Simulation summary

At the DFT-PBEsol level, RuNbO4 (space group I41md, No. 109) (remark: doubtful) shows a K0 of 255 GPa.
At the DFT-r2SCAN level, beta-cupric pyrophosphate shows a K0 of 104 GPa.
At the r²SCAN+rVV10 level, Ra5N3 (space group C2/m, No. 12) shows a K0 of 19 GPa.
At the r²SCAN+rVV10 level, Ag2AuGeTe4 (space group I-42m, No. 121) shows a K0 of 53 GPa.
At the DFT-r2SCAN level, CaNi5Cu7 (space group Imm2) shows a K0 of 145 GPa.
At the DFT-r2SCAN level, Sc8RuAg2 (space group C2/m) shows a K0 of 78 GPa.
According to DFT-r2SCAN, LiTa2N3 (space group P63/mcm, No. 193) has a K0 of 258 GPa.
At the r²SCAN+rVV10 level, Ba2SrBi2 (space group Cmc21, No. 36) shows a K0 of 20 GPa.